* GeBrF (space group Pna2_1): DFT (r2SCAN) unit-cell volume (Z = 4) 298.4 Å³
* InBiO4 (space group C2/c): r2SCAN+rVV10 unit-cell volume 299.1 Å³, number of atoms in the cell 24
* Zr2BeBN (space group R3m): DFT (PBEsol) unit-cell volume (hexagonal axes, Z = 3) 171.9 Å³
* W2Mo2S2Te5Se (space group Pm): PET-OMAD-S+D3(BJ) (machine-learned potential) unit-cell volume 250.6 Å³, number of formula units Z 1
* BaSrHgP2 (space group Cmc2_1): DFT (r2SCAN) unit-cell volume 571.6 Å³, number of formula units Z 4
* NiHfO3 (space group R-3): r2SCAN+U unit-cell volume (hexagonal axes, 30 atoms) 339.3 Å³, volume per atom 11.31 Å³
* In2MoO5 (space group P2_1/c): hybrid DFT (HSE06) unit-cell volume 380.5 Å³, number of formula units Z 4
* ZnB2O4 (space group C2/c): r2SCAN+rVV10 unit-cell volume 220.9 Å³, number of atoms in the cell 28, volume per atom 7.889 Å³
* Ba2CdSe2F2 (space group P-4m2): PET-MAD-S 1.6 (machine-learned potential) unit-cell volume (7 atoms) 175.7 Å³
* KSr2HfTi2ON5 (space group P4/nmm): DFT (r2SCAN) unit-cell volume 367.7 Å³, number of atoms in the cell 24
* VNi5As (space group P4/mmm): DFT (r2SCAN) unit-cell volume (7 atoms) 83.78 Å³, volume per atom 11.97 Å³
* CdMgSSe (space group Pmm2): DFT (PBEsol) unit-cell volume (4 atoms) 101.3 Å³